Task: estimate the DFT-r2SCAN result for a (110)-oriented surface of chalcopyrite copper aluminium disulphide (CuAlS2 termination above CuAlS2).
Answer: surface formation energy 0.64 J m-2

Task: estimate the r2SCAN+rVV10 and r2SCAN result for TmOI (P4/nmm).
Answer: α_h 3.12, hole-polaron binding energy E_b 92 meV and ⟨ħω_LO⟩ 28 meV

Q: What does HSE06+SOC give for holes in CuZn2GaS4 (I-42m)?
A: The Seebeck coefficient α for a doping density of 1e+18/cm³ at 600 K is 695 uV/K, the Seebeck coefficient α for a doping density of 1e+19/cm³ at 600 K is 497 uV/K, the Seebeck coefficient α for a doping density of 1e+20/cm³ at 600 K is 305 uV/K and the Seebeck coefficient α for a doping density of 1e+21/cm³ at 600 K is 137 uV/K.

Task: estimate the DFT-r2SCAN result for Mg2HfZn9 (R-3m).
Answer: Hf 5d partial density of states at the Fermi level per eV per Hf atom 1.75 and Zn 3d partial density of states at the Fermi level per eV per Zn atom 0.010

Q: What does DFT-r2SCAN give for BaMgAg2 (Pmmn)?
A: The distance between the nearest magnesium and silver atoms is 2.82 Å and the distance between the nearest barium and silver atoms is 3.37 Å.

Task: estimate the DFT-r2SCAN result for Co1 Ru2 Zr3 (P4/mmm, no. 123).
Answer: interband ε_2 at 0.5 eV 39, interband ε_2 at 0.75 eV 27, interband ε_2 at 1 eV 24, interband ε_2 at 1.25 eV 23, interband ε_2 at 1.5 eV 25 and interband ε_2 at 2 eV 20

Task: estimate the DFT-r2SCAN result for Ba2 Ni1 O6 Re1 (Fm-3m, no. 225).
Answer: formation enthalpy -2.31 eV/atom

Q: What does DFT-r2SCAN give for Be3 Ni2 Si3 Y3 (Imm2, no. 44)?
A: The volume is 15.9 A^3/atom.

Q: What does DFT-HSE06 give for GaAl3S6 (Pc)?
A: The computed E_g is 3.64 eV.

Q: What does DFT-r2SCAN give for Ag1 Au1 P2 Sr2 (P-6m2, no. 187)?
A: The Bader partial charge averaged over Sr sites is 1.46 e, the Bader partial charge averaged over Ag sites is -0.22 e, the Bader partial charge averaged over Au sites is -0.62 e and the Bader partial charge averaged over P sites is -1.04 e.

Q: What does DFT-r2SCAN give for Au1 N2 Sc4 Sn1 (P-6m2, no. 187)?
A: The average atomic basin volume of scandium from Bader analysis is 10.5 Å^3, the average atomic basin volume of gold from Bader analysis is 28.3 Å^3, the average atomic basin volume of tin from Bader analysis is 30.6 Å^3 and the average atomic basin volume of nitrogen from Bader analysis is 15.1 Å^3.

Task: estimate the HISS result for GaNbO4 (gallium orthoniobate) (Pnc2, no. 30).
Answer: computed E_g 5.65 eV

Q: What does r2SCAN+rVV10 give for amorphous Al–Si–Sr–O (30.5 at.% Al, 6.6 at.% Si, 2 at.% Sr and 60.9 at.% O) (remark: a learned potential made the glass)?
A: The mass density (ρ) is 3.071 g/cm³, the Young's modulus E is 129.939 GPa, the average cation coordination number is 4.584, the mean bond distance is 1.845 Å and the per-atom formation energy is -3.182 eV/atom.

Q: What does r2SCAN+rVV10 give for Au1 Br1 Cl2 K4 (P2/m, no. 10)?
A: The distance between the nearest potassium and chlorine atoms is 3.13 Å, the distance between the nearest potassium and bromine atoms is 3.25 Å and the distance between the nearest potassium and gold atoms is 3.27 Å.

Task: estimate the r2SCAN+rVV10 shifted to the HSE06 gap result for Cl6 In1 Pu2 (P-31m, no. 162).
Answer: n_⊥c (λ = 589 nm) 1.97 and c-axis refractive index at 589 nm 2.08

Task: estimate the r2SCAN+U result for CoP4O11 (cobalt ultraphosphate) (P-1, no. 2).
Answer: Bader partial charge averaged over Co sites 1.55 e, Bader partial charge averaged over P sites 3.88 e and Bader partial charge averaged over O sites -1.55 e

Q: What does r2SCAN shifted to the HSE06 gap+SOC give for Ca1 Cl4 Rb1 Tl1 (I4mm, no. 107)?
A: The direct-transition absorption onset at α = 1 × 10⁴ cm⁻¹ is 5.04 eV, the computed absorption threshold measured from the band-gap energy is 0.01 eV, the direct-transition absorption onset at α = 10 × 10⁴ cm⁻¹ is 5.14 eV, the absorption coefficient at 589 nm from direct transitions is 0.00 per μm and the ideal solar cell efficiency for a 0.5 μm thick absorber with direct absorption only is 0.0 %.

Q: What does DFT-r2SCAN give for Al1 Ga1 N2 (I-42d, no. 122) (at 300 K)?
A: The median mean free path of heat carriers is 420 nm, the κ-weighted median phonon speed is 5.3 km s⁻¹ and the median relaxation time τ of the heat carriers is 76 ps.

Task: estimate the DFT-r2SCAN result for C1 La2 Sn1 Y1 (P4/mmm, no. 123).
Answer: intensity reflection coefficient at 450 nm 43 %, intensity reflection coefficient at 550 nm 41 %, intensity reflection coefficient at 633 nm 42 % and intensity reflection coefficient at 650 nm 41 %

Task: estimate the DFT-r2SCAN result for Ba1 Ni2 Rh1 (Pmmn, no. 59).
Answer: Ba 5d partial density of states at the Fermi level per eV per Ba atom 0.12, Ni 3d partial density of states at the Fermi level per eV per Ni atom 0.70 and Rh 4d partial density of states at the Fermi level per eV per Rh atom 0.86

Task: estimate the r2SCAN+rVV10 result for C16H15BrN2O2 (P21, no. 4).
Answer: convex hull distance ΔE_hull 285 meV/atom, cohesive energy 4.94 eV/atom and calculated density 1.70 g/cm³

Task: estimate the WC result for Lu2 Mg1 Zn1 (Fm-3m, no. 225).
Answer: volume 21.8 A^3/atom

Q: What does DFT-r2SCAN give for Al1 Pt1 Zr1 (P-62c, no. 190) (remark: metallic, and in good metals electrons carry most of the heat)?
A: The electron thermal conductivity k_e at 300 K (WF law) is 3.5 W m-1 K-1, the Pugh ratio (K/G) is 3.05, the longitudinal speed of sound is 4.94 km s⁻¹, the shear-wave speed c_s is 2.36 km s⁻¹, the average sound speed v_avg is 2.65 km s⁻¹, the θ_Debye is 303 K and the κ_ph,min is 0.79 W m-1 K-1.

Q: What does r2SCAN+SOC give for C16H20FeLiN (P-1)?
A: The VB spin splitting is 0.00 meV, the linear spin-splitting coefficient for holes is 0.00 eV Å, the spin splitting Δ_CB is 0.00 meV and the conduction-band spin-splitting coefficient α is 0.00 eV Å.